DFT results

According to r2SCAN+rVV10, a-Ga₈Se₆₂S₃₀ (remark: a learned potential made the glass) has a harmonic vibrational heat capacity per unit mass at 100 K of 0.253 J/(g K), a harmonic vibrational heat capacity per unit mass at 150 K of 0.306 J/(g K), a harmonic vibrational heat capacity per unit mass at 200 K of 0.335 J/(g K), a harmonic vibrational heat capacity per unit mass at 250 K of 0.351 J/(g K), a harmonic vibrational heat capacity per unit mass at room temperature of 0.362 J/(g K) and a harmonic vibrational heat capacity per unit mass at 400 K of 0.373 J/(g K).
According to r2SCAN+rVV10, BaPb2Te3 [Immm] has an energy above hull (E_hull) of 30 meV/atom, an energy of cohesion of 3.66 eV/atom, a density ρ of 6.95 g cm⁻³ and a ΔH_f (incl. SOC) of -0.933 eV/atom.
At the HSE06 + SOC level, holes in Bi(SeO3)Cl [P212121] (remark: The holes are so heavy that they may hop rather than move in bands, which the calculation assumes) shows a peak τ-scaled power factor σS²/τ at room temperature of 6.9 ×10¹⁰ W/(m K² s), a peak τ-scaled power factor σS²/τ at 600 K of 9.4 ×10¹⁰ W/(m K² s) and a peak τ-scaled power factor σS²/τ at 900 K of 10 ×10¹⁰ W/(m K² s).
At the r2SCAN+U level, Mo₂AlFeNa₂O₁₀ [P1] shows a shear modulus μ of 32 GPa and a modulus of elasticity in tension of 85 GPa.